{"formula": "A15 Cr3Si", "xc": "DFT (LDA)", "cell volume V [Å³]": 86.98, "number of atoms in the cell": 8, "volume per atom [Å³]": 10.87}